DFT results

hexagonal TaSi2 by DFT-r2SCAN => volume of the conventional unit cell (9 atoms) 129.7 Å³, volume per atom 14.41 Å³
orthorhombic CoNi2SiGe5 (space group Imm2) by MACE-MPA-0 (machine-learned potential) => volume of the conventional unit cell (Z = 2) 276.0 Å³